Calculated properties

InGaSeS2 (Cmc21) was studied in r2SCAN+rVV10, where its in-plane conduction-band effective mass equals 0.22 m_e, its electron effective mass mn* (density of states) equals 0.21 m_e, its effective density of states for electrons at room temperature equals 2.4e+18 cm⁻³, its CB1–CB2 separation equals 0.60 eV, its effective hole mass equals 1.0 m_e and its effective hole mass in the layer plane equals 1.4 m_e.